With r²SCAN with spin–orbit coupling, we obtain for Ag6TaVS8 in P-4m2, No. 115 (remark: The undoped crystal's own electrons and holes change the coefficient by 10 μV/K or more up to 10¹⁸ per cm³ at 900 K, and the second set's often at heavier doping and lower temperature too. Those values hang on the gap, and on giving electrons and holes the same relaxation time. r2SCAN usually makes a gap too narrow. HSE06 gives these bands a gap of 1.84 eV) an undoped Seebeck coefficient at 600 K of 717 μV K⁻¹ and an undoped Seebeck coefficient at 900 K of 549 μV K⁻¹. Calculations on beta-TeI in C2/m with r²SCAN with spin–orbit coupling (remark: The undoped crystal's own electrons and holes change the coefficient by 10 μV/K or more up to 10¹⁸ per cm³ at 600 K and up to 10¹⁹ at 900 K, and the second set's often at heavier doping and lower temperature too. Those values, of which some even have their sign reversed, hang on the gap, and on giving electrons and holes the same relaxation time. r2SCAN usually makes a gap too narrow) yield an intrinsic Seebeck coefficient along the direction of highest electrical conductivity at 600 K of -580 μV K⁻¹, an intrinsic Seebeck coefficient along the direction of highest electrical conductivity at 900 K of -407 μV K⁻¹, a Seebeck coeff. (intrinsic, 2nd most conductive direction, 600 K) of -314 μV K⁻¹, a Seebeck coeff. (intrinsic, 2nd most conductive direction, 900 K) of -261 μV K⁻¹, an intrinsic Seebeck coefficient along the least conductive principal axis at 600 K of 726 μV K⁻¹ and an intrinsic Seebeck coefficient along the least conductive principal axis at 900 K of 520 μV K⁻¹. Calculations on K2Hg3Ge2S8 in C2, No. 5 with r²SCAN with spin–orbit coupling yield an undoped Seebeck coefficient at 900 K of -484 μV K⁻¹. With HSE06 with spin–orbit coupling, we obtain for AgIn3Sb2Te2 in P-4m2 an undoped Seebeck coefficient at 300 K of -366 μV K⁻¹, an undoped Seebeck coefficient at 600 K of -185 μV K⁻¹ and an undoped Seebeck coefficient at 900 K of -137 μV K⁻¹.